{"formula": "Li7N2I", "sg": "R3m", "xc": "r2SCAN meta-GGA", "Bader partial charge averaged over Li sites [e]": 0.86, "Bader partial charge averaged over N sites [e]": -2.49, "Bader partial charge averaged over I sites [e]": -1.01}
{"formula": "TaNb2Si2", "sg": "P4/mbm", "case": "biaxially strained by +1.6% in the (110) plane", "xc": "TPSS", "electronic DOS in a window of about ±0.2 eV centered on the Fermi energy [states/eV per atom]": 0.610}
{"formula": "CoTi2S4", "sg": "C2/m", "case": "2 GPa", "xc": "HSE06 hybrid DFT", "electronic DOS in a window of about ±0.2 eV centered on the Fermi energy [states/eV per atom]": 0.324}
{"formula": "Sc2MgP2", "sg": "P4/mbm", "xc": "r2SCAN meta-GGA", "scandium 3d occupation number per atom": 2.0, "scandium 3d band centre (filled states only, Fermi level at zero) [eV]": -2.70, "phosphorus 3p occupation number per atom": 4.2, "phosphorus 3p band centre (filled states only, Fermi level at zero) [eV]": -3.63}
{"formula": "CoFeAlO4", "sg": "P4_122", "xc": "HSE06 hybrid DFT", "calculated band-gap energy [eV]": 2.56}
{"formula": "CsNbO(SO4)2", "sg": "Pnma", "xc": "r2SCAN meta-GGA", "band gap pressure coefficient [meV/GPa]": -2.5, "calculated band gap volume deformation potential [eV]": 0.04, "calculated direct band gap deformation potential ∂Eg,dir/∂ln V [eV]": 0.05, "bulk modulus of elasticity [GPa]": 17.4}
{"formula": "Si0.83Zr0.12La0.05Ox glass", "xc": "r2SCAN+rVV10", "remark": "a learned potential made the glass", "harmonic phonon specific heat at 500 K [kJ/(kg K)]": 0.814, "harmonic phonon specific heat at 600 K [kJ/(kg K)]": 0.864}
{"formula": "TaSe2", "sg": "C2/m", "xc": "r2SCAN+rVV10", "ε1 at 633 nm": -1.0, "ε2 at 633 nm": 12}